Simulation summary

BaBiPuO6 in P-31c by r2SCAN+U -> energy above hull 116 meV/atom, density 6.98 g/cm³